Simulation summary

| compound | symmetry | case | theory | four-phonon contribution to the total scattering rate of heat-carrying phonons at 300 K (BTE, r2SCAN+U) [%] | phonon mean free path at 50% cumulative lattice thermal conductivity at 300 K (BTE, r2SCAN+U) [nm] | fraction of bulk lattice thermal conductivity retained at a grain size of 50 nm (300 K, r2SCAN+U) [%] |
|---|---|---|---|---|---|---|
| LaMoO3 | No. 62 | temperature: 300, grain: 50 | r²SCAN+U | 8.1 | 44.7 | 57.9 |